First-principles data

PBE+D3 predicts that chalcopyrite CuGaTe2 has a unit cell volume of 432.2 Å³ and a number of atoms in the cell of 16.
r2SCAN+U+rVV10 predicts that orthorhombic BaMnCl4 (space group Cmc21) has a unit cell volume of 634.3 Å³, a number of formula units Z of 4 and a volume per atom of 26.43 Å³.
DFT (PBEsol) predicts that FeSi-type CoGe has a unit cell volume (8 atoms) of 95.28 Å³.
DFT (PBEsol) gives GaAl2BP4 (space group P3m1) a unit cell volume (Z = 1) of 144.7 Å³.
hybrid DFT (HSE06) predicts that tetragonal Sr4BaS5 (space group I4/mmm) has a unit cell volume of 573.2 Å³ and a number of formula units Z of 2.
hybrid DFT (HSE06) gives Al4C2SSe (space group I-4) a unit cell volume of 252.1 Å³ and a number of atoms in the cell of 16.
PET-OMat-S (machine-learned potential) gives monoclinic Mg7In2Ga2 (space group C2/m) a unit cell volume (Z = 2) of 491.0 Å³.
DFT (r2SCAN) gives benitoite-type BaSnSi3O9 a unit cell volume of 390.6 Å³ and a number of formula units Z of 2.
DFT (r2SCAN) predicts that Ti2CSn (space group C2/m) has a unit cell volume (8 atoms) of 120.6 Å³.
DFT (PBE) gives YCo4Si (space group P-6m2) a unit cell volume of 82.30 Å³ and a number of formula units Z of 1.
hybrid DFT (HSE06) gives tetragonal Ta3TiMo2Pt2 (space group I4mm) a unit cell volume (Z = 2) of 261.4 Å³.
DFT (PBEsol) gives hexagonal IrNi3Si2 (space group P-6m2) a unit cell volume of 69.86 Å³ and a number of atoms in the cell of 6.
DFT (r2SCAN) gives monoclinic NaLi3N4 (space group Pm) a unit cell volume of 78.72 Å³ and a number of formula units Z of 1.
DFT (PBEsol) predicts that L11 PtCu (space group R-3m) has a unit cell volume (hexagonal axes) of 80.42 Å³, a number of formula units Z of 3 and a volume per atom of 13.40 Å³.
DFT (r2SCAN) gives tetragonal In3As2Sb (space group I-4m2) a unit cell volume (Z = 2) of 368.2 Å³.
hybrid DFT (HSE06) gives Y4SiPTeSe (space group P2/m) a unit cell volume (Z = 1) of 201.7 Å³.